First-principles data

LiCuPu$_{2}$O$_{8}$ (#65) by r2SCAN+U -> average Li Bader charge 0.91 e, average Cu Bader charge 1.31 e, average Pu Bader charge 2.74 e, average O Bader charge -0.96 e
Pd$_{4}$Pt$_{3}$Zn$_{2}$ (#12) by DFT-r2SCAN -> average Pd Bader charge -0.04 e, average Pt Bader charge -0.38 e, average Zn Bader charge 0.66 e
TaFe$_{4}$Pt (#216) by DFT-r2SCAN -> average Ta Bader charge 1.30 e, average Fe Bader charge -0.04 e, average Pt Bader charge -1.15 e
Sr2GaSbAs (P21/m) by r2SCAN+rVV10 -> average Sr Bader charge 1.41 e, average Ga Bader charge -0.15 e, average Sb Bader charge -1.12 e, average As Bader charge -1.54 e
Tb2Mn3Cu9P7 (P-6) by DFT-r2SCAN -> average Tb Bader charge 1.67 e, average Mn Bader charge 0.99 e, average Cu Bader charge 0.18 e, average P Bader charge -1.14 e
BaPtSi$_{2}$ (#59) by DFT-r2SCAN -> average Ba Bader charge 1.20 e, average Pt Bader charge -1.86 e, average Si Bader charge 0.33 e
Li6Ho(BO3)3 (P21/c) by DFT-r2SCAN -> average Li Bader charge 0.90 e, average Ho Bader charge 2.25 e, average B Bader charge 2.40 e, average O Bader charge -1.65 e
Ag$_{3}$Ga(PO$_{4}$)$_{2}$ (#12) by DFT-r2SCAN -> average Ag Bader charge 0.70 e, average Ga Bader charge 2.14 e, average P Bader charge 3.87 e, average O Bader charge -1.50 e
Y2RhCu (Amm2) by DFT-r2SCAN -> average Y Bader charge 1.57 e, average Rh Bader charge -1.89 e, average Cu Bader charge -1.25 e
CaPd$_{2}$In$_{2}$ (#11) by DFT-r2SCAN -> average Ca Bader charge 1.41 e, average Pd Bader charge -0.93 e, average In Bader charge 0.23 e
WCrRhIr (#47) by DFT-r2SCAN -> average W Bader charge 0.83 e, average Cr Bader charge 0.85 e, average Rh Bader charge -0.62 e, average Ir Bader charge -1.05 e
Sc$_{2}$RhSi$_{2}$ (#127) by DFT-r2SCAN -> average Sc Bader charge 1.52 e, average Rh Bader charge -1.33 e, average Si Bader charge -0.85 e
ScNiAlN (#129) by DFT-r2SCAN -> average Sc Bader charge 1.77 e, average Ni Bader charge -1.38 e, average Al Bader charge 1.80 e, average N Bader charge -2.19 e
Cu$_{2}$NiSe$_{3}$ (#9) by DFT-r2SCAN -> average Cu Bader charge 0.49 e, average Ni Bader charge 0.53 e, average Se Bader charge -0.50 e
RhPt2Ge3 (R-3c) by DFT-r2SCAN -> average Rh Bader charge -0.39 e, average Pt Bader charge -0.68 e, average Ge Bader charge 0.58 e
Bi$_{25}$FeO$_{39}$ (#1) by r2SCAN+U -> average Bi Bader charge 1.87 e, average Fe Bader charge 1.77 e, average O Bader charge -1.24 e
RuIrGa$_{2}$ (#123) by DFT-r2SCAN -> average Ru Bader charge -0.52 e, average Ir Bader charge -0.99 e, average Ga Bader charge 0.75 e
D019 NbCo$_{3}$ by DFT-r2SCAN -> average Nb Bader charge 1.16 e, average Co Bader charge -0.39 e
FeNbO$_{4}$ (iron(III) niobate) (#33) by r2SCAN+U -> average Fe Bader charge 1.97 e, average Nb Bader charge 2.88 e, average O Bader charge -1.21 e
CsPbBeCl$_{5}$ (#15) by r2SCAN+rVV10 -> average Cs Bader charge 0.88 e, average Pb Bader charge 1.35 e, average Be Bader charge 1.73 e, average Cl Bader charge -0.79 e
LiHgI (#63) by r2SCAN+rVV10 -> average Li Bader charge 0.90 e, average Hg Bader charge -0.04 e, average I Bader charge -0.86 e
Sr$_{7}$Al$_{3}$N$_{2}$ (#65) by DFT-r2SCAN -> average Sr Bader charge 1.29 e, average Al Bader charge -1.65 e, average N Bader charge -2.04 e
Zr$_{3}$GaC$_{2}$ (#194) by DFT-r2SCAN -> average Zr Bader charge 1.78 e, average Ga Bader charge -1.10 e, average C Bader charge -2.12 e
GaTa(PO4)2(SO4) (Cc) by DFT-r2SCAN -> average Ga Bader charge 2.20 e, average Ta Bader charge 3.15 e, average P Bader charge 3.92 e, average S Bader charge 4.17 e, average O Bader charge -1.45 e
Sc$_{3}$ZrSb$_{4}$ (#65) by r2SCAN+rVV10 -> average Sc Bader charge 1.56 e, average Zr Bader charge 1.57 e, average Sb Bader charge -1.56 e
Rb$_{3}$CuO$_{3}$ (#2) by DFT-r2SCAN -> average Rb Bader charge 0.81 e, average Cu Bader charge 1.13 e, average O Bader charge -1.19 e
Rb$_{3}$AuF$_{7}$ (#127) by DFT-r2SCAN -> average Rb Bader charge 0.92 e, average Au Bader charge 1.87 e, average F Bader charge -0.66 e
RbBaCrF$_{6}$ (#74) by r2SCAN+U -> average Rb Bader charge 0.93 e, average Ba Bader charge 1.72 e, average Cr Bader charge 2.05 e, average F Bader charge -0.78 e
C12H8Br2CoN4 (Pnnm) by r2SCAN+rVV10 -> average Co Bader charge 1.18 e, average C Bader charge 0.36 e, average N Bader charge -1.30 e, average H Bader charge 0.11 e, average Br Bader charge -0.61 e
LaGaSnGe (#47) by DFT-r2SCAN -> average La Bader charge 1.33 e, average Ga Bader charge -0.30 e, average Sn Bader charge -0.34 e, average Ge Bader charge -0.70 e
LaFeSi$_{2}$ (#2) by DFT-r2SCAN -> average La Bader charge 1.44 e, average Fe Bader charge -0.21 e, average Si Bader charge -0.62 e
LaSc2NiIr2Sn3 (Amm2) by DFT-r2SCAN -> average La Bader charge 1.36 e, average Sc Bader charge 1.62 e, average Ni Bader charge -0.78 e, average Ir Bader charge -1.75 e, average Sn Bader charge -0.11 e